Calculated properties

r2SCAN meta-GGA run on ZrNb2Ge (space group Cmcm) finished: Zr-4d N(EF) per eV per Zr atom = 0.57, Nb-4d N(EF) per eV per Nb atom = 0.60, Ge-4s N(EF) per eV per Ge atom = 0.007, Ge-4p N(EF) per eV per Ge atom = 0.11